Simulation summary

Q: What does r2SCAN meta-GGA give for Rb2TaF7 (Pmmn, no. 59)?
A: The volume of the conventional unit cell is 364.2 Å³ and the number of atoms in the cell is 20.

Task: estimate the optB88-vdW result for CsHS (P21/m, no. 11).
Answer: unit cell volume 175.9 Å³, number of atoms in the cell 6 and volume per atom 29.31 Å³